DFT-HSE06 run on ordered Hf0.5Zr0.5O2 in #7, pair made of an yttrium dopant on a zirconium site and a tungsten dopant on a hafnium site (Y_Zr–W_Hf), ordered arrangement of the alloy atoms (remark: some electrons of W_Hf–Y_Zr(-7) may be the host's own; W_Hf–Y_Zr(-7) may not be converged; shallow levels aren't counted) finished: most negative thermodynamically stable charge state = -7 e
DFT-HSE06 run on monoclinic HfO2 in P21/c, Ba on Hf's site next to Zr on Hf's site (remark: shallow levels aren't counted) finished: most negative thermodynamically stable charge state = -2 e
DFT-HSE06 run on zinc-blende GaP in F-43m, Te on P's site next to Te on P's site (remark: the host may rearrange around Te_P–Te_P(0); shallow levels aren't counted) finished: most negative thermodynamically stable charge state = 0 e
DFT-HSE06 run on diamond cubic Si, pair made of nickel at an interstitial site and a tin substitutional (Ni_i–Sn_Si) (remark: Sn_Si–Ni_i(0) is lower with its parts further apart; shallow levels aren't counted) finished: most negative thermodynamically stable charge state = 0 e
DFT-HSE06 run on cubic ZnSe, pair made of a nitrogen dopant on a selenium site and a lithium dopant on a zinc site (N_Se–Li_Zn) (remark: shallow levels aren't counted) finished: most negative thermodynamically stable charge state = -2 e
DFT-HSE06 run on B4 ZnO, lithium dopant on a zinc site (Li_Zn) (remark: Li_Zn probably holds its hole too weakly here; shallow levels aren't counted) finished: most negative thermodynamically stable charge state = -1 e
DFT-HSE06 run on wurtzite AlN in #186, pair made of a titanium dopant on an aluminum site and a carbon dopant on a nitrogen site (Ti_Al–C_N) (remark: shallow levels aren't counted) finished: most negative thermodynamically stable charge state = -1 e